First-principles data

## K2LiEuCl6 in Fm-3m
r²SCAN+rVV10 results
avg. Bader charge (K): 0.90 e
avg. Bader charge (Li): 0.91 e
avg. Bader charge (Eu): 1.98 e
avg. Bader charge (Cl): -0.78 e